Computed values

[r2SCAN+D3(BJ)-ATM] TiS (space group I4₁md): cell volume V = 117.0 Å³, number of atoms in the cell = 8, volume per atom = 14.62 Å³